DFT results

formula & symmetry & method & result \\
\hline
orthorhombic MgO₅Sn₂ & Cmcm, orthorhombic & r2SCAN & mean Bader effective charge Q_B of Mg 1.77 e; mean Bader effective charge Q_B of Sn 2.57 e; mean Bader effective charge Q_B of O -1.38 e \\
triclinic Ni₃Se₄ & P-1, triclinic & r2SCAN & mean Bader effective charge Q_B of Ni 0.53 e; mean Bader effective charge Q_B of Se -0.40 e \\
orthorhombic MgY₆Zn₂ & Immm, orthorhombic & r2SCAN & mean Bader effective charge Q_B of Y 0.94 e; mean Bader effective charge Q_B of Mg -1.66 e; mean Bader effective charge Q_B of Zn -1.99 e \\
orthorhombic CoGe₂Sc₃ & Pnma, orthorhombic & r2SCAN & mean Bader effective charge Q_B of Sc 1.49 e; mean Bader effective charge Q_B of Co -0.99 e; mean Bader effective charge Q_B of Ge -1.73 e \\